Calculations on Y$_2$Cu$_5$Ga$_5$ [#47] with r2SCAN meta-GGA yield a permittivity at 633 nm (ε1) of -4.4 and a permittivity at 633 nm (ε2) of 22. With r2SCAN meta-GGA, we obtain for TiFeNiIr [#47] a log moment slope with log volume of 1.28 and a hydrostatic bulk modulus of 210 GPa.